{"formula": "barium hafnium oxide Ba2HfO4", "sg": "I4/mmm, #139", "xc": "SevenNet-0 (machine-learned potential)", "unit cell volume [Å³]": 239.8, "number of atoms in the cell": 14}